strontium lead titanium oxide (SrPbTi2O6) [P4/mmm] / r2SCAN / volume of the conventional unit cell: 120.6 Å³ / number of formula units Z: 1
CaFeO2Br [P4mm] / r2SCAN+rVV10 / volume of the conventional unit cell (Z = 1): 84.95 Å³ / volume per atom: 16.99 Å³
tantalum zirconium silicide (Ta2ZrSi6) [C222] / PET-OMat-S (machine-learned potential) / volume of the conventional unit cell: 275.6 Å³ / number of atoms in the cell: 18
lead cadmium zinc selenide (PbCd2ZnSe4) [Cm] / PBEsol / volume of the conventional unit cell: 450.7 Å³ / number of atoms in the cell: 16 / volume per atom: 28.17 Å³